Simulation summary

Rb2PdAs2 (Cmcm); r2SCAN+rVV10; ΔEf -0.6 eV per atom
NbMo (P4/nmm), superlattice, 2/2 stacking; MACE-MPA-0 (machine-learned potential); ΔEf -0.1 eV per atom